Computed values

The Mössbauer hyperfine parameters of 193Ir in IrNiKBr6 (P312) was studied in r2SCAN+rVV10, where its Ir isomer shift δ (vs. Ir metal) equals -1.92 mm/s.
The Mössbauer hyperfine parameters of 193Ir in AlIrRhSc (F-43m) was studied in DFT-r2SCAN, where its Ir isomer shift δ (vs. Ir metal) equals 0.10 mm/s and its ΔE_Q(Ir) equals 0.00 mm/s.
Within DFT-r2SCAN, the Mössbauer hyperfine parameters of 193Ir in IrPdLi4O6 (C2) is found to have an Ir isomer shift δ (vs. Ir metal) of -0.73 mm/s.
The Mössbauer hyperfine parameters of 193Ir in Ir2NbTaLa (I-4m2) was studied in DFT-r2SCAN, where its Ir isomer shift δ (vs. Ir metal) equals 2.70 mm/s.